Formula & Symmetry & Theory & Result \\
\hline
SnMgAgSe$_4$ & #74 & r2SCAN+rVV10 & occupied Se 4p band centre relative to E$_F$ -2.27 eV \\
AmCu$_3$S$_3$ & #162 & r²SCAN & occupied S 3p band centre relative to E$_F$ -4.21 eV \\
PrSiAs$_3$ & #33 & r²SCAN & occupied As 4p band centre relative to E$_F$ -2.81 eV \\
Tl2Mn2SnS6 & C2/m & r²SCAN & occupied Sn 5s band centre relative to E$_F$ -8.75 eV; number of electrons in occupied 5p states per Sn atom 2.0; number of electrons in occupied 3p states per S atom 4.7; occupied S 3p band centre relative to E$_F$ -3.19 eV \\
SnGaAg$_2$Te$_4$ & #42 & r2SCAN+rVV10 & occupied Sn 5s band centre relative to E$_F$ -7.20 eV; number of electrons in occupied 5p states per Sn atom 2.0; number of electrons in occupied 5s states per Te atom 1.7; occupied Te 5s band centre relative to E$_F$ -11.70 eV; number of electrons in occupied 5p states per Te atom 4.4; occupied Te 5p band centre relative to E$_F$ -3.07 eV \\
CuTlAsSe$_3$ & #11 & r2SCAN+rVV10 & occupied As 4s band centre relative to E$_F$ -10.27 eV; number of electrons in occupied 4p states per As atom 2.7; number of electrons in occupied 4p states per Se atom 4.4; occupied Se 4p band centre relative to E$_F$ -2.74 eV \\
Tl$_2$Rb$_2$Cl$_5$ & #46 & r2SCAN+rVV10 & occupied Cl 3p band centre relative to E$_F$ -3.04 eV \\
InNi$_2$S$_3$ & #7 & r²SCAN & occupied S 3p band centre relative to E$_F$ -4.45 eV \\
Sn$_4$MgAs$_5$ & #156 & r2SCAN+rVV10 & occupied As 4p band centre relative to E$_F$ -2.86 eV \\
La$_6$SbAs$_3$Se$_2$ & #12 & r2SCAN+rVV10 & occupied Se 4p band centre relative to E$_F$ -4.06 eV \\
In$_2$Ba$_2$As$_3$ & #12 & r2SCAN+rVV10 & occupied As 4s band centre relative to E$_F$ -10.49 eV; number of electrons in occupied 4p states per As atom 4.2; occupied As 4p band centre relative to E$_F$ -2.50 eV \\
TlTe (thallium monotelluride) & #140 & r2SCAN+rVV10 & occupied Te 5p band centre relative to E$_F$ -2.19 eV \\